Calculated properties

Task: estimate the HSE06 hybrid DFT result for orthorhombic Ca2 K2 O12 S3 [P2_12_12_1].
Answer: calculated minimum vertical gap between the valence and conduction bands 7.64 eV

Task: estimate the r2SCAN meta-GGA result for TaNi6Cu5 [P2/m].
Answer: maximum ρλ over the transport axes 23.4 ×10⁻¹⁶ Ω m²

Task: estimate the r2SCAN meta-GGA result for orthorhombic Ag2 Ge1 Pb1 S4 [Ama2].
Answer: optical permittivity ε_opt 7.71, vibrational part of the static dielectric constant 19.2, refractive index 2.78, Δn 0.081, reflectance R (hν < Eg) 0.221 and clamped-ion polarisability 30.1 Å³ per formula unit

Task: estimate the r2SCAN meta-GGA result for orthorhombic As1 Fe2 Gd1 N1 [Cmcm].
Answer: maximum ρλ over the transport axes 78.9 ×10⁻¹⁶ Ω m²

Q: What does r2SCAN+U+rVV10 give for trigonal Al1 Cl6 Ti1 [P-31m] (temperature: 300, grain: 20)?
A: The r2SCAN+U BTE 4ph share of heat-carrying phonon scattering at T = 300 K is 24.8 % and the thermal-conductivity-weighted median phonon mean free path Λ50 at 300 K (Boltzmann transport, r2SCAN with Hubbard U) is 23.9 nm.

Task: estimate the r2SCAN meta-GGA result for Cd3Zn3SeTe5 [P3m1].
Answer: minimum optical phonon frequency ω_min at the Γ point (imaginary modes negative) 20.37 cm⁻¹

Task: estimate the HSE06 hybrid DFT result for rhombohedral As4 Br9 In3 [R3m].
Answer: calculated minimum vertical gap between the valence and conduction bands 1.69 eV and bandgap calculated with spin–orbit coupling (SOC) 1.70 eV

Task: estimate the r2SCAN meta-GGA result for monoclinic F8 Na2 Rb1 Zr1 [P2/m].
Answer: E_hull 40 meV atom⁻¹, crystal binding energy relative to isolated atoms 4.52 eV per atom and ρ_calc 3.13 g/cm3

Q: What does r2SCAN meta-GGA give for orthorhombic Ag1 Cu2 [Cmcm]?
A: The calculated VBM–CBM gap is 0.00 eV.

Task: estimate the r2SCAN+rVV10 result for amorphous Ge20Si16Sb7Se57 (remark: a learned potential made the glass; this method failed its lab check; its conductivities tend to be low).
Answer: Allen-Feldman thermal conductivity at 100 K 0.142 W/m-K, Allen-Feldman thermal conductivity at 150 K 0.151 W/m-K, Allen-Feldman thermal conductivity at 200 K 0.156 W/m-K, Allen-Feldman thermal conductivity at 250 K 0.159 W/m-K, Allen-Feldman thermal conductivity at 400 K 0.162 W/m-K and Allen-Feldman thermal conductivity at 500 K 0.162 W/m-K

Q: What does HSE12 give for a neutral v(Sn) center (next to 5 S and 1 Se) in a sheet of Pt1 S5 Se1 Sn2 (27-site supercell) (remark: doubtful)?
A: The valence band maximum below the vacuum level is 6.83 eV.

Task: estimate the r2SCAN meta-GGA result for tetragonal C2 Ca1 Rh1 Ru1 [I-4m2].
Answer: plasma frequency 3.82 eV, root mean square (RMS) electron velocity on the Fermi surface 4.78 ×10⁵ m/s, λ × ρ0 17.8 ×10⁻¹⁶ Ω m², minimum plasma energy ħω_p 3.38 eV, ħω_p (max) 4.02 eV and ρ × λ (best axis) 16.5 ×10⁻¹⁶ Ω m²

Q: What does r2SCAN meta-GGA give for cubic B1 Rh3 Zr1 [Pm-3m]?
A: The E_form is -0.80 eV per atom.

Task: estimate the r2SCAN+rVV10 result for monoclinic Ag1 Te1 [C2/m].
Answer: ⟨V_Bader⟩(Ag) 19.1 Å³ and ⟨V_Bader⟩(Te) 31.7 Å³

Q: What does r2SCAN meta-GGA give for tetragonal Pt1 Rh3 Sn4 Sr2 [P-4m2]?
A: The E_form is -0.70 eV per atom.

Q: What does r2SCAN meta-GGA give for tetragonal Cu1 Pt3 Sr2 Zn4 [P-4m2]?
A: The mean Bader effective charge QB of Sr is 1.43 e, the mean Bader effective charge QB of Pt is -1.26 e, the mean Bader effective charge QB of Cu is -0.14 e and the mean Bader effective charge QB of Zn is 0.27 e.